Simulation summary

formula & symmetry & theory & minimum eigenvalue of the electron-phonon resistivity tensor ρ_e-ph at 300 K [μΩ·cm] \\
\hline
Tb6As5 & C2/m & r²SCAN & 25.01 \\